1. CsK2PuF6 in R3, No. 146: r2SCAN+U enthalpy of formation -3.42 eV atom⁻¹
2. Sn4TeS3 in Pm, No. 6: r2SCAN+rVV10 and r2SCAN second-order elastic constant C44 20.0 GPa, second-order elastic constant C55 20.8 GPa, second-order elastic constant C66 37.6 GPa, second-order elastic constant C15 -0.9 GPa, second-order elastic constant C25 -0.2 GPa, second-order elastic constant C35 -0.2 GPa
3. Rb4SSe in R-3m, No. 166: PET-OMAD-S (machine-learned potential) Hill-averaged shear modulus GH 6.97 GPa, VRH Young's modulus 18.34 GPa, elastic stiffness constant C11 24.59 GPa, elastic stiffness constant C12 11.81 GPa, elastic stiffness constant C13 12.69 GPa, elastic stiffness constant C33 24.99 GPa
4. Zn6InGa12 in R-3m, No. 166: r2SCAN electronic DOS at the Fermi energy 0.37 per eV per atom